{"formula": "TiSnS₂Se₂", "sg": "Imm2", "case": "(110) surface, thickness t = 15.3 Å", "xc": "PBEsol", "calculated band-gap energy [eV]": 0.27}
{"formula": "LaPd₄Sn₂", "sg": "I4/mcm", "xc": "HSE06", "calculated band-gap energy [eV]": 0.00}
{"formula": "Ag₅PTe₄Br₂", "sg": "Amm2", "xc": "r2SCAN+rVV10", "calculated band-gap energy [eV]": 0.73}
{"formula": "Rb₄OBr₂", "sg": "I4/mmm", "xc": "DD-RSH-CAM with spin-orbit coupling", "calculated band-gap energy [eV]": 3.96}
{"formula": "VBSe", "sg": "R-3m", "xc": "HSEsol", "calculated band-gap energy [eV]": 0.00}
{"formula": "1T-titanium(IV) sulfide", "sg": "P-3m1", "xc": "HSE06+D3(BJ)", "calculated band-gap energy [eV]": 0.39, "observed": "band gap 0.2 eV (approximate, degenerate semiconductor)"}
{"formula": "tellurium", "sg": "P6₃mc", "xc": "HSE06", "calculated band-gap energy [eV]": 0.37, "observed": "Te (trigonal): band gap 0.33 eV (300 K, direct)"}
{"formula": "Sc2Al3BN6", "sg": "R3", "xc": "PBEsol", "calculated band-gap energy [eV]": 3.11}
{"formula": "SrAu2GeSe4", "sg": "I222", "xc": "r2SCAN+rVV10", "calculated band-gap energy [eV]": 0.71}
{"formula": "KSeO₂Br", "sg": "P2₁/m", "xc": "RS-DDH", "calculated band-gap energy [eV]": 2.82}
{"formula": "Y5Sn", "sg": "Cmmm", "xc": "r2SCAN", "calculated band-gap energy [eV]": 0.00}
{"formula": "SrZnBr₄", "sg": "I4₁/a", "xc": "HSE06", "calculated band-gap energy [eV]": 4.70}